r2SCAN+rVV10 predicts that PuTl₃Cl₆ (P2₁/c, No. 14) has a Pu spin moment magnitude (with SOC) of 4.53 μ_B and a total spin moment (SOC included) of 4.85 μB per formula unit.
r²SCAN gives Fe₅Mn₂SiB₂ (P4/mbm, No. 127) an electric field gradient (EFG) Vzz at boron nuclei of -0.35 ×10²¹ V/m², an EFG asymmetry parameter η at the B site of 0.11, a B quadrupolar coupling constant CQ (absolute value) of 0.344 MHz and a position of the highest-frequency peak in the boron NQR spectrum of 0.172 MHz.
r2SCAN shifted to the HSE06 gap predicts that PuLu₂O₆ (Immm, No. 71) has a calculated onset energy in excess of the band gap Eg of 0.21 eV, an absorption threshold for vertical transitions at α = 10 μm⁻¹ of 2.54 eV, a 589 nm absorption coefficient due to k-conserving transitions of 1.8 per μm and a theoretical maximum power conversion efficiency of a 0.5 μm thick solar cell from direct absorption of 20.1 %.
r2SCAN+SOC gives Fe₃Mo₂B₂ (Cmmm, No. 65) a Mo orbital moment for magnetization along the c axis of -0.002 μ_B.
r2SCAN+rVV10 predicts that Cu₃La₃Sb₄ (I4̄3d, No. 220) has a bulk modulus of 77 GPa.
r²SCAN predicts that AgH₄F₅ (I4₁/a, No. 88) has a mean atomic volume of 11 A^3/atom.
r2SCAN+rVV10 gives Y₂CaSrTe₄ (P2/m, No. 10) a calculated band gap including spin-orbit coupling of 0.00 eV.
r2SCAN+rVV10 predicts that glassy SnO₂-SiO₂-Al₂O₃ (molar ratio 83.3:12.5:4.2) (remark: a learned potential made the glass) has a density ρ of 5.95 g/cm3.